{"compound": "CuAsO4", "space_group": "I41md, #109", "method": "r2SCAN", "mean electron effective mass [m_e]": 0.52}
{"compound": "K2Pb2S3", "space_group": "C2/m, #12", "method": "r2SCAN", "mean electron effective mass [m_e]": 0.69}
{"compound": "Sr2BaBN3", "space_group": "P4/mmm", "method": "r2SCAN", "mean electron effective mass [m_e]": 0.33}
{"compound": "Li2BaSiO4", "space_group": "I-42m, #121", "system": "under biaxial strain of -2% in the (100) plane", "method": "PBEsol", "mean electron effective mass [m_e]": 0.54}
{"compound": "CaMgO2", "space_group": "Pmmn", "method": "PBEsol+U", "mean electron effective mass [m_e]": 0.37}
{"compound": "Fr2TlTaO4", "space_group": "Imm2, #44", "method": "r2SCAN+rVV10", "mean electron effective mass [m_e]": 0.89}
{"compound": "Bi3InS6", "space_group": "R3m, #160", "method": "r2SCAN+rVV10", "mean electron effective mass [m_e]": 0.26}
{"compound": "CsCuTcBr6", "space_group": "P312, #149", "method": "r2SCAN+rVV10", "mean electron effective mass [m_e]": 6.00}